Simulation summary

Compound & Space group & Theory & r2SCAN+U-derived photon energy of Mn(II) emission [eV] \\
\hline
Ba2Ca(BO3)2 & C2/m & r2SCAN+U, scaled to measurement & 2.02 \\
spinel MgSc₂S₄ & - & r2SCAN+U, scaled to measurement & 2.39 \\
K₂ZnAlF₇ & No. 74 & r2SCAN+U, scaled to measurement & 2.21 \\